DFT results

## (NO2)BrF6 in P1
the Bethe-Salpeter equation for an X-ray absorption spectrum (on r2SCAN's bands) results
BSE absorption cross-section at the first N K-edge peak: 9.261 Mb